Computed values

Calculations on RbLiGeF6 in P312 (+3.6% shear strain between [0001] and [1-100]) with DD-RSH-CAM yield a theoretical bandgap energy of 13.96 eV.

Calculations on BeSnAsP in Cc with HSE06 yield a theoretical bandgap energy of 1.39 eV.